Simulation summary

DFT-PBEsol gives Gd3YIr6Ga2 (R3m) a volume of the unit cell (hexagonal axes, 36 atoms) of 633.2 Å³ and a volume per atom of 17.59 Å³.

PET-OMat-S (machine-learned potential) predicts that WIr3O8 (Immm) has a cell volume V of 269.9 Å³ and a number of atoms in the cell of 24.

DFT (r2SCAN) gives Sc5ZrAg4 (P4/mmm) a conventional cell volume of 207.0 Å³ and a number of formula units Z of 1.

r2SCAN+rVV10 predicts that Si2O3Te (P2_1) has a volume of the unit cell (Z = 2) of 220.2 Å³.

DFT (r2SCAN) predicts that Mg3Au2Al5 (C2/c) has a unit cell volume of 1485 Å³ and a number of atoms in the cell of 80.

DFT-PBEsol gives Mn2RuSi (Pmmm) (remark: doubtful) a unit cell volume of 47.13 Å³ and a number of formula units Z of 1.

DFT (r2SCAN) gives Fe4Zr4Ge7 (I4/mmm) a unit cell volume of 942.6 Å³ and a number of formula units Z of 4.

PET-OMat-S (machine-learned potential) gives Sr2AgCuAs2 (Amm2) a unit cell volume of 291.2 Å³, a number of formula units Z of 2 and a volume per atom of 24.27 Å³.

DFT-PBE gives HMnO2 (Pnma) (remark: doubtful: the cell's symmetry or starting geometry may have kept it from a lower structure) a cell volume V (16 atoms) of 137.1 Å³.

DFT (LDA) gives RbKMgO2 (I4mm) a unit-cell volume of 206.3 Å³ and a number of atoms in the cell of 10.

DFT (r2SCAN) gives ordered Hf0.5Ti0.5O2 (I4_1md) a conventional cell volume of 274.2 Å³ and a number of atoms in the cell of 24.

DFT (r2SCAN) predicts that OsGe2 (osmium digermanide) (C2/m) has a conventional cell volume of 188.4 Å³ and a number of formula units Z of 4.

r2SCAN+D3(BJ) gives GaBAs2 (R3m) a conventional cell volume (hexagonal axes) of 214.9 Å³ and a number of formula units Z of 3.

DFT (LDA) gives Al4CuRh (P4/mmm) a unit-cell volume of 96.70 Å³ and a number of formula units Z of 1.

SevenNet-0 (machine-learned potential) gives RbTlSe (F-43m) a volume of the conventional unit cell of 474.7 Å³, a number of formula units Z of 4 and a volume per atom of 39.56 Å³.

r2SCAN+rVV10 predicts that ZnEuCl4 (I4_1/a) has a volume of the conventional unit cell (Z = 4) of 586.3 Å³.

SevenNet-l3i5 (machine-learned potential) predicts that GaAlSc2O6 (R3) has a unit cell volume (hexagonal axes) of 319.8 Å³, a number of formula units Z of 3 and a volume per atom of 10.66 Å³.

r2SCAN+D3(BJ) gives TlInH2S2 (P-1) a volume of the conventional unit cell (12 atoms) of 277.4 Å³.

PET-OMat-S (machine-learned potential) gives Mg2TeO5 (Cmcm) a cell volume V of 404.7 Å³, a number of formula units Z of 4 and a volume per atom of 12.65 Å³.

PET-OMATPES (a learned potential that was trained on r2SCAN), at its own relaxed structure and not DFT's predicts that CoP3 (cobalt triphosphide) (Im-3) has a unit cell volume of 452.8 Å³ and a number of atoms in the cell of 32.

DFT (r2SCAN) gives YHgCd2 (Cmcm) a cell volume V (16 atoms) of 370.7 Å³.

DFT (r2SCAN) predicts that ordered Hf0.5Ti0.5Re (Fm-3m) has a unit-cell volume (16 atoms) of 258.6 Å³.

DFT (LDA) gives Sr2Ca2MgCdAs2Sb2 (Cm) a cell volume of 549.9 Å³, a number of formula units Z of 2 and a volume per atom of 27.49 Å³.

r2SCAN+SOC gives Pd3In (Pm-3m) a cell volume V (Z = 1) of 63.92 Å³.